| compound | space group | case | measured | functional | remark | result |
|---|---|---|---|---|---|---|
| Ag<sub>8</sub>CaIn<sub>4</sub> | I4/mmm, no. 139 | - | - | r²SCAN | - | unscreened Drude ħω_p 5.47 eV; lowest of the three principal unscreened plasma energies 5.03 eV; ħω of the lowest plasmon 7.88 eV; plasmonic quality factor −ε<sub>1</sub>/ε<sub>2</sub> at 633 nm 1.3; opaque-surface solar absorptance α<sub>sol</sub> 25 %; visible transmittance T<sub>vis</sub> at a film thickness of 10 nm 29 % |
| film of hexagonal tantalum disilicide (0001) on cubic rubidium hydride (100) | - | - | - | r2SCAN+rVV10 | - | minimum interfacial distance 1.88 angstrom; interface dipole barrier 3.72 eV |
| KBiP2S6 | P21, #4 | electron transport | - | HSE06 + spin-orbit coupling | - | Seebeck coefficient at 600 K and a carrier concentration of 1e+18 cm⁻³ -696 uV/K; Seebeck coefficient at 600 K and a carrier concentration of 1e+19 cm⁻³ -497 uV/K; Seebeck coefficient at 600 K and a carrier concentration of 1e+20 cm⁻³ -298 uV/K; Seebeck coefficient at 600 K and a carrier concentration of 1e+21 cm⁻³ -94 uV/K |
| GdOH | R-3m | +3% biaxial strain in the (0001) plane, other dimensions held | - | PBEsol+SOC | - | harmonic mean of the directional hole effective masses 0.782 m0; highest spin magnetic moment among all atomic sites 6.737 μ_B; maximum absolute site-resolved orbital moment m<sub>orb</sub> 0.019 μ_B |
| BiCa<sub>3</sub>P | Pnma, no. 62 | hole carriers | - | r2SCAN + spin-orbit coupling | The undoped crystal's own electrons and holes change the coefficient by 10 μV/K or more up to 10¹⁸ per cm³ at 900 K, and the second set's often at heavier doping and lower temperature too. Those values hang on the gap, and on giving electrons and holes the same relaxation time. r2SCAN usually makes a gap too narrow | (S²σ/τ)_max at room temperature 4.1 ×10¹⁰ W/(m K² s); (S²σ/τ)_max at T = 600 K 11 ×10¹⁰ W/(m K² s); (S²σ/τ)_max at T = 900 K 15 ×10¹⁰ W/(m K² s) |
| (001) Ge<sub>2</sub>Hf surface | Cmcm, no. 63 | terminated by a half layer of Ge2Hf, with Ge2Hf beneath | - | r²SCAN | - | mean tensile surface stress (τ<sub>11</sub> + τ<sub>22</sub>)/2 2.1 N/m |
| AuSb2 | Pa-3 | - | - | r²SCAN | - | shear modulus 30 GPa; Young's modulus of elasticity 79 GPa |
| Br<sub>2</sub>ClIn | C2, no. 5 | - | - | r2SCAN+rVV10 | - | monolayer thickness between outermost atomic centers 3.17 angstrom; bulk interlayer spacing 6.21 angstrom; shortest interatomic distance between layers 3.78 angstrom |
| MgPdCm<sub>2</sub>O<sub>6</sub> | P2<sub>1</sub>/c, no. 14 | - | - | r²SCAN | - | Bader volume averaged over Mg sites 4.4 Å³; Bader volume averaged over Pd sites 10.5 Å³; average Bader volume of Cm 16.4 Å³; Bader volume averaged over O sites 12.0 Å³ |
| Cd<sub>2</sub>OTe | I-42d, no. 122 | hole carriers | - | r2SCAN + spin-orbit coupling | The undoped crystal's own electrons and holes change the coefficient by 10 μV/K or more up to 10²⁰ per cm³ at 300 K, up to 10²⁰ at 600 K and up to 10²¹ at 900 K, and the second set's often at heavier doping and lower temperature too. Those values, of which some even have their sign reversed, hang on the gap, and on giving electrons and holes the same relaxation time. r2SCAN usually makes a gap too narrow. HSE06 gives these bands a gap of 0.41 eV | Seebeck coefficient at 900 K and a carrier concentration of 1e+18 cm⁻³ -69 uV/K; Seebeck coefficient at 900 K and a carrier concentration of 1e+19 cm⁻³ -59 uV/K; Seebeck coefficient at 900 K and a carrier concentration of 1e+20 cm⁻³ 75 uV/K; Seebeck coefficient at 900 K and a carrier concentration of 1e+21 cm⁻³ 169 uV/K |
| (010) GeIrTi surface | Pnma, no. 62 | 7.9 Å film | - | r²SCAN | - | surface ionization energy 4.5 eV |
| Ge<sub>2</sub>Mo<sub>5</sub>V | P-4m2, no. 115 | - | - | r²SCAN | - | density of states within about 0.2 eV of the Fermi energy 0.512 states/eV per atom |
| F<sub>6</sub>MgSn | R-3, no. 148 | - | - | r²SCAN | - | Sn–F nearest-neighbor distance 1.97 angstrom; Mg–F nearest-neighbor distance 1.98 angstrom |
| Co<sub>71</sub>B<sub>15</sub>Hf<sub>14</sub> glass | - | - | - | r²SCAN | a learned potential made the glass | harmonic vibrational heat capacity per unit mass at 100 K 0.186 kJ/(kg K); harmonic vibrational heat capacity per unit mass at 150 K 0.250 kJ/(kg K); harmonic vibrational heat capacity per unit mass at 200 K 0.286 kJ/(kg K); harmonic vibrational heat capacity per unit mass at 250 K 0.308 kJ/(kg K); harmonic vibrational heat capacity per unit mass at room temperature 0.322 kJ/(kg K); harmonic vibrational heat capacity per unit mass at 400 K 0.339 kJ/(kg K) |
| Hf4ZnC2S | P-6m2 | - | - | r²SCAN | - | Hf-5d N(E<sub>F</sub>) per eV per Hf atom 0.59; Zn-3d N(E<sub>F</sub>) per eV per Zn atom 0.018; C-2p N(E<sub>F</sub>) per eV per C atom 0.090; S-3p N(E<sub>F</sub>) per eV per S atom 0.040 |
| Ba<sub>5</sub>Bi<sub>2</sub>OS | P4/mmm, no. 123 | - | - | r2SCAN+rVV10 | - | absolute value of eQV_zz/h at the oxygen nucleus 3.43 MHz; position of the highest-frequency peak in the oxygen NQR spectrum 1.03 MHz; V<sub>zz</sub>(S) -5.63 ×10²¹ V/m²; EFG asymmetry (S) 0.00; absolute value of eQV_zz/h at the sulfur nucleus 9.45 MHz; position of the highest-frequency peak in the sulfur NQR spectrum 4.72 MHz |
| nabimusaite (Ca<sub>12</sub>FKO<sub>26</sub>S<sub>2</sub>Si<sub>4</sub>) | - | - | - | r²SCAN | - | rms displacement of K along c at 298 K 0.158 angstrom; rms thermal displacement of K atoms normal to the c axis at 298 K 0.150 angstrom; rms displacement of Ca along c at 298 K 0.089 angstrom; rms thermal displacement of Ca atoms normal to the c axis at 298 K 0.077 angstrom; rms displacement of Si along c at 298 K 0.074 angstrom; rms thermal displacement of Si atoms normal to the c axis at 298 K 0.063 angstrom |
| NaLi2PuBi2 | P-3m1, #164 | - | - | r2SCAN+rVV10 | - | Pu-6d N(E<sub>F</sub>) per eV per Pu atom 0.009; Pu-5f N(E<sub>F</sub>) per eV per Pu atom 0.59; Bi-6s N(E<sub>F</sub>) per eV per Bi atom 0.00; Bi-6p N(E<sub>F</sub>) per eV per Bi atom 0.012 |
| Al<sub>5</sub>As<sub>7</sub>Ga<sub>3</sub>P | Pm, no. 6 | neutral native Ga interstitial, 32-atom cell | - | LDA | - | computed widest DOS gap near the Fermi level E<sub>F</sub> 0.847 eV; computed highest occupied to lowest unoccupied eigenvalue gap 0.000 eV |
| MnNiSb<sub>2</sub> | P-3m1, no. 164 | - | - | r²SCAN | - | ω<sub>p</sub> 4.37 eV; root-mean-square Fermi velocity 5.02 ×10⁵ m/s; ρ<sub>0λ</sub> product 14.1 ×10⁻¹⁶ Ω m²; lowest free-carrier plasma energy 3.87 eV; maximum plasma frequency 4.60 eV; ρλ product along the best axis 13.0 ×10⁻¹⁶ Ω m² |
| Al<sub>2</sub>Cu<sub>3</sub>Lu | Cmmm, no. 65 | - | - | r²SCAN | - | Fermi-level density of states 0.35 per eV per atom |
| rhombohedral barium hexafluorogermanate (01-12) deposited on columbite-type magnesium niobate (010) | - | - | - | r2SCAN+rVV10 with HSE06 band edges | - | valence band lineup (film measured from the substrate) -2.06 eV; conduction band lineup (film measured from the substrate) 1.31 eV |
| LaNi<sub>9</sub>Ta<sub>2</sub> | R-3m, no. 166 | - | - | r²SCAN | - | Bader volume averaged over La sites 18.2 Å³; Bader volume averaged over Ta sites 14.5 Å³; Bader volume averaged over Ni sites 12.3 Å³ |
| MnSi<sub>2</sub>TiY | I-4m2, no. 119 | - | - | r2SCAN + spin-orbit coupling | - | MAE density 0.16 MJ/m³; MCA energy 0.089 meV per magnetic atom; anisotropy field 1.8 T; κ (magnetic hardness) 1.98; theoretical maximum energy product 10 kJ/m³; net spin magnetization 0.23 T |
| U3O8 | Cmmm | started as Cmmm | U3O8 (Amm2): formation enthalpy = -3536 kJ/mol, or -3.332 eV/atom (298 K, combustion calorimetry) | r²SCAN | - | formation energy -3.4 eV/atom |
| C24H16Cl2Cu2N2O2 | P-1 | - | - | r2SCAN+rVV10 | - | elastic constant C<sub>44</sub> 12.4 GPa; elastic constant C<sub>55</sub> 7.1 GPa; elastic constant C<sub>66</sub> 4.0 GPa; elastic constant C<sub>14</sub> 0.6 GPa; elastic constant C<sub>15</sub> 0.0 GPa; elastic constant C<sub>16</sub> 0.1 GPa |
| BaCd<sub>2</sub>Rb<sub>2</sub>Se<sub>4</sub> | C2/m, no. 12 | - | - | HSE06 | - | computed min. direct gap 2.262 eV |
| K2UOSe3 | Immm | - | - | r2SCAN+rVV10 | - | conduction-band effective mass 3.20 m0 |
| Ca2AuBi | Fm-3m | -0.75% biaxial strain in the (001) plane | - | SOGGA | - | computed band-gap energy 0.0 eV |
| Al<sub>3</sub>CaLaO<sub>7</sub> | P2<sub>1</sub>, no. 4 | - | - | r²SCAN | signs depend on the cell's orientation | piezoelectric coefficient e14 -0.01 C/m2; piezoelectric coefficient e16 0.13 C/m2; piezoelectric coefficient e21 0.15 C/m2; piezoelectric coefficient e22 0.25 C/m2; piezoelectric coefficient e23 -0.20 C/m2; piezoelectric coefficient e25 -0.36 C/m2 |
| F<sub>12</sub>Fe<sub>2</sub>Li<sub>3</sub>Na<sub>3</sub> | Ia-3d, no. 230 | - | - | r2SCAN+U | - | √⟨u²⟩ per Cartesian component for Na at 298 K 0.129 angstrom; √⟨u²⟩ per Cartesian component for Li at 298 K 0.118 angstrom; √⟨u²⟩ per Cartesian component for Fe at 298 K 0.091 angstrom; √⟨u²⟩ per Cartesian component for F at 298 K 0.119 angstrom |
| Mg<sub>4</sub>SnZn<sub>3</sub> | P4/mmm, no. 123 | - | - | r²SCAN | - | interband imaginary permittivity ε″ at 3 eV 8.9; interband imaginary permittivity ε″ at 5 eV 1.8 |